Simulation summary

With PET-OMat-S (machine-learned potential), we obtain for InGa<sub>4</sub>As<sub>5</sub> [No. 160] a unit cell volume (hexagonal axes) of 749.7 Å³ and a number of formula units Z of 3.